Computed values

r²SCAN run on Zr2Pt2AlSb (I-42d) finished: lattice vibrational entropy at 50 K = 18.0 J/(mol K), lattice vibrational entropy at 100 K = 64.2 J/(mol K), lattice vibrational entropy at 200 K = 142.8 J/(mol K), lattice vibrational entropy at 298 K = 197.4 J/(mol K), lattice vibrational entropy at 600 K = 298.2 J/(mol K), lattice vibrational entropy at 1000 K = 373.8 J/(mol K)